DFT results

| Formula | Space group | System | Method | Remark | Result |
|---|---|---|---|---|---|
| vacancy-ordered double perovskite Rb2SnCl6 | Fm-3m | - | HSE06+BSE | - | lowest direct exciton binding energy 1.345 eV; energy of the first bright exciton 3.179 eV |
| Ba2SrWO6 | Fm-3m | on the lattice of Ba2CaWO6 | DFT (PBEsol) | without LO-TO splitting | maximum zone-center phonon frequency (no LO-TO splitting) 915 cm^-1 |
| AgAl8 | I4/mmm | - | r2SCAN meta-GGA | - | cell volume per atom 16 Å³ per atom |
| GdNiPb2 | P4/nmm | - | DFT (PBEsol) | - | near-Fermi-level density of states (DOS, window half-width ≈ 0.2 eV) 0.707 states/eV per atom; spin polarization around the Fermi energy -14.45 %; largest local magnetic moment (spin contribution) 6.806 μB |